Simulation summary

According to r2SCAN+rVV10 with HSE06 band edges, In on Cd's site in Cu2CdSiTe2Se2 (Fmm2) has a zero phonon line (hole capture at charge 0) of 1.03 eV, a relaxation energy (hole capture at charge 0) of 0.34 eV, a mean phonon energy (hole capture at charge 0) of 20 meV, a lower bound on the Huang Rhys factor (hole capture at charge 0) of 17.6, a classical barrier to nonradiative capture (hole capture at charge 0) of 0.34 eV and an emission peak if radiative (hole capture at charge 0) of 0.68 eV.

According to r2SCAN+rVV10 with HSE06 band edges, carbon on the oxygen site (C_O) in O8P2W (C2/m) (site 8j at 0.11 0.26 0.11) (remark: further charges may be stable) has a zero phonon line (hole capture at charge +1) of 2.22 eV, a relaxation energy (hole capture at charge +1) of 1.80 eV, a mean phonon energy (hole capture at charge +1) of 61 meV and a classical barrier to nonradiative capture (hole capture at charge +1) of 0.02 eV.

At the r2SCAN with HSE06 band edges level, manganese on the tellurium site (Mn_Te) in Ag6O20Te4W3 (C2/c) (site 8f at 0.08 0.36 0.04) shows a zero phonon line (electron capture at charge 0) of 2.15 eV, a relaxation energy (electron capture at charge 0) of 1.12 eV, a mean phonon energy (electron capture at charge 0) of 61 meV, an emission peak if radiative (electron capture at charge 0) of 1.03 eV and an emission width at 300 K (electron capture at charge 0) of 0.68 eV.

At the r2SCAN with HSE06 band edges level, a germanium antisite on the copper site (Ge_Cu) in stannite copper cadmium germanium selenide (remark: further charges may be stable) shows a zero phonon line (electron capture at charge +2) of 0.64 eV, a relaxation energy (electron capture at charge +2) of 0.23 eV, an emission peak if radiative (electron capture at charge +2) of 0.41 eV and an emission width at 300 K (electron capture at charge +2) of 0.26 eV.

According to r2SCAN+rVV10 with HSE06 band edges, interstitial Te in Mg3HgTe4 (P-43m) has a zero phonon line (electron capture at charge +1) of 1.35 eV, a relaxation energy (electron capture at charge +1) of 0.54 eV, an emission peak if radiative (electron capture at charge +1) of 0.81 eV and an emission width at 300 K (electron capture at charge +1) of 0.40 eV.

At the r2SCAN+rVV10 with HSE06 band edges level, a strontium antisite on the thorium site (Sr_Th) in strontium thorium bromide SrThBr6 (Pmma) (remark: further charges may be stable) shows a zero phonon line (electron capture at charge -1) of 2.66 eV, a relaxation energy (electron capture at charge -1) of 1.24 eV, a mean phonon energy (electron capture at charge -1) of 16 meV, a lower bound on the Huang Rhys factor (electron capture at charge -1) of 76.0, a classical barrier to nonradiative capture (electron capture at charge -1) of 0.40 eV and an emission peak if radiative (electron capture at charge -1) of 1.41 eV.

According to r2SCAN with HSE06 band edges, nitrogen on the sulfur site (N_S) in silver copper aluminum sulfide AgCuAl2S4 (I-42m) (remark: further charges may be stable) has a zero phonon line (electron capture at charge 0) of 1.69 eV, a relaxation energy (electron capture at charge 0) of 0.21 eV, a mean phonon energy (electron capture at charge 0) of 59 meV, a lower bound on the Huang Rhys factor (electron capture at charge 0) of 3.6, a classical barrier to nonradiative capture (electron capture at charge 0) of 2.55 eV and an emission peak if radiative (electron capture at charge 0) of 1.47 eV.

At the r2SCAN with HSE06 band edges level, manganese on the scandium site (Mn_Sc) in yttrium scandate (Pnma) (remark: further charges may be stable) shows a zero phonon line (hole capture at charge -1) of 3.41 eV.